First-principles data

Within DFT-r2SCAN, Mn<sub>2</sub>Pd<sub>3</sub>In (space group Cmmm, #65) is found to have an energy above the hull (EAH) of 23 meV per atom, a cohesive energy per atom of 4.06 eV/atom, a DOS at the Fermi level of 0.30 per eV per atom, a Sommerfeld parameter γ from the bare DOS at E<sub>F</sub> of 4.20 mJ/(mol K²) and a volumetric mass density of 9.59 g/cm^3.
Within DFT-r2SCAN, SrCa<sub>5</sub>Zn<sub>4</sub> (space group P4/mmm, #123) is found to have an energy above the hull (EAH) of 30 meV per atom, a cohesive energy per atom of 1.98 eV/atom, a DOS at the Fermi level of 0.75 per eV per atom, a Sommerfeld parameter γ from the bare DOS at E<sub>F</sub> of 17.6 mJ/(mol K²) and a volumetric mass density of 3.16 g/cm^3.
Ba<sub>5</sub>PdN (space group C2/c, #15) was studied in DFT-r2SCAN, where its energy above the hull (EAH) equals 62 meV per atom, its cohesive energy per atom equals 3.12 eV/atom, its DOS at the Fermi level equals 0.58 per eV per atom, its Sommerfeld parameter γ from the bare DOS at E<sub>F</sub> equals 9.52 mJ/(mol K²) and its volumetric mass density equals 3.70 g/cm^3.
Rh<sub>3</sub>CuAl<sub>2</sub> (space group P4/mmm, #123) was studied in DFT-r2SCAN, where its energy above the hull (EAH) equals 29 meV per atom, its cohesive energy per atom equals 5.35 eV/atom, its DOS at the Fermi level equals 0.43 per eV per atom, its Sommerfeld parameter γ from the bare DOS at E<sub>F</sub> equals 6.12 mJ/(mol K²) and its volumetric mass density equals 9.05 g/cm^3.
Rh5Ge7 (space group I4mm) was studied in DFT-r2SCAN, where its energy above the hull (EAH) equals 69 meV per atom, its cohesive energy per atom equals 4.93 eV/atom, its DOS at the Fermi level equals 0.44 per eV per atom, its Sommerfeld parameter γ from the bare DOS at E<sub>F</sub> equals 12.5 mJ/(mol K²) and its volumetric mass density equals 8.74 g/cm^3.
Na<sub>2</sub>CdAcF<sub>8</sub> (space group Pmmm, #47) was studied in DFT-r2SCAN, where its energy above the hull (EAH) equals 85 meV per atom, its cohesive energy per atom equals 4.20 eV/atom, its DOS at the Fermi level equals 0.23 per eV per atom, its Sommerfeld parameter γ from the bare DOS at E<sub>F</sub> equals 6.6 mJ/(mol K²), its volumetric mass density equals 5.11 g/cm^3 and its E<sub>form</sub> (SOC) equals -3.051 eV/atom.
Within DFT-r2SCAN, MgIr<sub>2</sub>Si (space group P4/mmm, #123) is found to have an energy above the hull (EAH) of 24 meV per atom, a cohesive energy per atom of 5.79 eV/atom, a DOS at the Fermi level of 0.34 per eV per atom, a Sommerfeld parameter γ from the bare DOS at E<sub>F</sub> of 3.16 mJ/(mol K²), a volumetric mass density of 12.97 g/cm^3 and an E<sub>form</sub> (SOC) of -0.607 eV/atom.
Within DFT-r2SCAN, Y<sub>6</sub>Ag<sub>5</sub>Al (space group Cmmm, #65) is found to have an energy above the hull (EAH) of 3 meV per atom, a cohesive energy per atom of 3.90 eV/atom, a DOS at the Fermi level of 0.59 per eV per atom, a Sommerfeld parameter γ from the bare DOS at E<sub>F</sub> of 16.6 mJ/(mol K²) and a volumetric mass density of 6.37 g/cm^3.
Mg<sub>2</sub>ZnIn (space group P4/mmm, #123) was studied in DFT-r2SCAN, where its energy above the hull (EAH) equals 69 meV per atom, its cohesive energy per atom equals 1.90 eV/atom, its DOS at the Fermi level equals 0.34 per eV per atom, its Sommerfeld parameter γ from the bare DOS at E<sub>F</sub> equals 3.20 mJ/(mol K²) and its volumetric mass density equals 4.74 g/cm^3.
Sc2Pt2Ga (space group Immm) was studied in DFT-r2SCAN, where its energy above the hull (EAH) equals 72 meV per atom, its cohesive energy per atom equals 5.60 eV/atom, its DOS at the Fermi level equals 0.51 per eV per atom, its Sommerfeld parameter γ from the bare DOS at E<sub>F</sub> equals 6.05 mJ/(mol K²), its volumetric mass density equals 10.06 g/cm^3 and its E<sub>form</sub> (SOC) equals -1.136 eV/atom.
Within DFT-r2SCAN, Ag3Ti3S8 (space group R-3m) is found to have an energy above the hull (EAH) of 35 meV per atom, a cohesive energy per atom of 4.28 eV/atom, a DOS at the Fermi level of 0.34 per eV per atom, a Sommerfeld parameter γ from the bare DOS at E<sub>F</sub> of 11.2 mJ/(mol K²) and a volumetric mass density of 4.27 g/cm^3.
Within DFT-r2SCAN, ScMgAg (space group I4mm, #107) is found to have an energy above the hull (EAH) of 37 meV per atom, a cohesive energy per atom of 3.02 eV/atom, a DOS at the Fermi level of 0.68 per eV per atom, a Sommerfeld parameter γ from the bare DOS at E<sub>F</sub> of 4.83 mJ/(mol K²) and a volumetric mass density of 4.76 g/cm^3.
Ti5Ni6Al (space group Immm) was studied in DFT-r2SCAN, where its energy above the hull (EAH) equals 49 meV per atom, its cohesive energy per atom equals 5.01 eV/atom, its DOS at the Fermi level equals 0.74 per eV per atom, its Sommerfeld parameter γ from the bare DOS at E<sub>F</sub> equals 20.9 mJ/(mol K²) and its volumetric mass density equals 6.56 g/cm^3.
Ti<sub>4</sub>Bi<sub>2</sub>P (space group I4/mcm, #140) was studied in DFT-r2SCAN, where its energy above the hull (EAH) equals 1 meV per atom, its cohesive energy per atom equals 4.45 eV/atom, its DOS at the Fermi level equals 0.73 per eV per atom, its Sommerfeld parameter γ from the bare DOS at E<sub>F</sub> equals 11.97 mJ/(mol K²), its volumetric mass density equals 7.98 g/cm^3 and its E<sub>form</sub> (SOC) equals -0.611 eV/atom.
Zr<sub>5</sub>SiSb<sub>3</sub> (space group P6<sub>3</sub>/mcm, #193) was studied in DFT-r2SCAN, where its energy above the hull (EAH) equals 0.0 meV per atom, its cohesive energy per atom equals 5.42 eV/atom, its DOS at the Fermi level equals 0.42 per eV per atom, its Sommerfeld parameter γ from the bare DOS at E<sub>F</sub> equals 8.91 mJ/(mol K²), its volumetric mass density equals 7.47 g/cm^3 and its E<sub>form</sub> (SOC) equals -0.895 eV/atom.
Within DFT-r2SCAN, Y<sub>3</sub>Pd<sub>3</sub>Ga<sub>2</sub> (space group Cmcm, #63) is found to have an energy above the hull (EAH) of 57 meV per atom, a cohesive energy per atom of 4.67 eV/atom, a DOS at the Fermi level of 0.73 per eV per atom, a Sommerfeld parameter γ from the bare DOS at E<sub>F</sub> of 13.84 mJ/(mol K²) and a volumetric mass density of 7.33 g/cm^3.